DFT results

Within DFT (r2SCAN), Cs2NaTlF6 [Fm-3m] is found to have a heat of formation of -2.69 eV per atom. NbW7 [P4/mmm] was studied in Ziman's formula (on r2SCAN's electron-phonon coupling, with PBEsol's spin-orbit correction), where its temperature coefficient of the phonon-limited resistivity at 300 K (r2SCAN, with any spin-orbit correction) equals 0.372 % per K. Within r2SCAN with HSE06 band edges, a vanadium substitutional on Zn in ordered ZnSe0.8S0.2 [R3m] (3a position (0, 0, 0.2), optimal growth conditions for forming this defect) is found to have a defect formation energy at mid-gap of 1.23 eV. Within r2SCAN+rVV10, Ho2CdS4 [Fd-3m] is found to have a phonon cutoff frequency of 347 1/cm, a mean phonon frequency of 182 1/cm, a Debye temp. (from avg. phonon frequency) of 349 K, a maximum phonon gap of 19 1/cm, a phonon zero-point energy E_ZP of 33.8 meV/atom and a gravimetric heat capacity at constant volume (298 K) of 0.283 J/g·K. olivine-type Mg2SnS4 was studied in hybrid DFT (HSE06), where its computed electronic band gap equals 3.25 eV. When it is measured, the band gap is 2.05 eV (orthorhombic, approximate). Within DFT (r2SCAN), Pr5B2C5 [P4/ncc] is found to have a ρλ product along the least favorable axis of 53.3 ×10⁻¹⁶ Ω m². Within r2SCAN+rVV10, C26H30N2NiO4P2S4 [P-1] is found to have a N 2p orbital occupancy per atom of 3.5, an occupied N 2p band center relative to the valence band maximum of -5.48 eV, a H 1s orbital occupancy per atom of 0.7, an occupied H 1s band center relative to the valence band maximum of -6.46 eV, a Ni 3d orbital occupancy per atom of 8.4 and an occupied Ni 3d band center relative to the valence band maximum of -1.94 eV. Ag2SnSe2S [Cmc21] was studied in r2SCAN+rVV10, where its bulk modulus B_0 equals 48 GPa. CdSb [Pbca] was studied in r2SCAN0, where its single-crystal elastic constant C33 equals 81.7 GPa, its single-crystal elastic constant C44 equals 18.1 GPa and its single-crystal elastic constant C66 equals 27.8 GPa. Sr2BiFeSe5 [Pnma] was studied in hybrid DFT (HSE06), where its computed smallest direct gap equals 1.75 eV and its computed band-gap energy (incl. SOC) equals 1.51 eV. Within r2SCAN+rVV10, CsLi2Cd2Cl7 [I4/mmm] is found to have a computed electronic band gap of 3.21 eV. Within DFT (r2SCAN), CoB [Pnma] is found to have a 0 K compliance matrix element S11 of 3.73 1/TPa, a 0 K compliance matrix element S22 of 2.85 1/TPa, a 0 K compliance matrix element S33 of 2.55 1/TPa, a 0 K compliance matrix element S12 of -1.26 1/TPa, a 0 K compliance matrix element S13 of -1.07 1/TPa and a 0 K compliance matrix element S23 of -0.63 1/TPa. Within DFT (PBEsol), the point defect Fe_Cu in ZrCuSiP [P4/nmm] (1-in-8 replacement) (remark: doubtful) is found to have a DOS within ~0.4 eV of E_F of 0.274 states/eV per atom. Within DFT (r2SCAN), Ti3ReNi2 [P4/mmm] (-1.5% [100] uniaxial strain) is found to have a DOS within ~0.2 eV of E_F of 0.998 states/eV per atom, an energy relative to the unstrained structure of 1.742 meV/atom and a uniaxial stress (tension positive) of -2.992 GPa. Within hybrid DFT (HSE06), KVN2 [C2/c] is found to have a computed electronic band gap of 2.05 eV. Within r2SCAN with HSE06 band edges, F on Te's site in Cu2Al2TeS3 [C2] is found to have a charge-state transition level (−/+) referenced to the VBM of 1.77 eV and a charge-state transition level (−/+) under the CBM of 0.61 eV. Within DFT (r2SCAN), monazite-type YPO4 is found to have a NN P–O separation of 1.53 Å and a NN Y–O separation of 2.33 Å. KRh2P2 [I4/mmm] was studied in DFT (r2SCAN), where its bare conduction-electron plasma energy E_p equals 3.51 eV, its smallest principal Drude plasma energy ħω_p equals 1.00 eV, its lowest plasmon frequency equals 14.08 eV, its solar absorptance of an opaque sample equals 61 %, its light transmittance τ_v of a 10 nm layer equals 41 % and its width of the photon-energy range with hyperbolic dispersion equals 0.30 eV. SrSe3 [P2_1] was studied in r2SCAN+rVV10, where its principal EFG component V_zz at the Sr site equals 4.16 ×10²¹ V/m², its quadrupole asymmetry parameter for strontium equals 0.38, its abs(C_Q) for Sr equals 30.6 MHz and its maximum strontium nuclear quadrupole resonance (NQR) frequency equals 5.05 MHz. Within r2SCAN+rVV10, a (100)-oriented surface of Ba4Hf3S10 [I4/mmm] (terminated by Ba4Hf3S10 over Ba4Hf3S10) is found to have a surface formation energy of 0.67 J/m². NaTl2RhF6 [Fm-3m] was studied in DFT (r2SCAN), where its principal EFG component V_zz at the Na site equals 0.00 ×10²¹ V/m², its principal EFG component V_zz at the Tl site equals 0.00 ×10²¹ V/m², its principal EFG component V_zz at the Rh site equals 0.00 ×10²¹ V/m², its principal EFG component V_zz at the F site equals 13.6 ×10²¹ V/m² and its quadrupole asymmetry parameter for fluorine equals 0.00. Within r2SCAN+U, NaLiCoO3 [C2/c] is found to have a NN Co–O separation of 1.71 Å, a NN Li–O separation of 1.94 Å and a NN Na–O separation of 2.51 Å. Within DFT (r2SCAN), Sr5LaIn6 [Cmmm] is found to have a heat of formation of -0.55 eV per atom. EuRhSi [P4/nmm] was studied in DFT (PBEsol), where its bulk modulus B_0 equals 75 GPa.